Simulation summary

Q: What does DFT-PBEsol give for Co3 Ga1 in #225?
A: The magnetic moment per formula unit is 3.92 μB.

Task: estimate the r²SCAN+rVV10 result for Br8 Cu2 Li1 Rb3 in #164.
Answer: total magnetization 2.00 μB per formula unit

Task: estimate the DFT (r2SCAN) result for Ba2 Pt1 Se1 in #166.
Answer: net magnetic moment 0.00 μB per formula unit

Q: What does DFT-PBEsol give for L12 Fe$_3$Pd?
A: The magnetic moment per formula unit is 8.4 μB.

Task: estimate the r²SCAN+U result for YMn2AsF4 in Pmm2.
Answer: total spin moment 0.00 μB per formula unit

Q: What does r²SCAN+rVV10 give for AlSbSi2As8Te6 in R3?
A: The magnetic moment per formula unit is 0.00 μB.

Q: What does r²SCAN+rVV10 give for Bi1 In1 Te2 in #166?
A: The net moment is 0.00 μB/formula unit.

Task: estimate the r²SCAN+rVV10 result for potassium chloride.
Answer: magnetic moment 0.00 μB/formula unit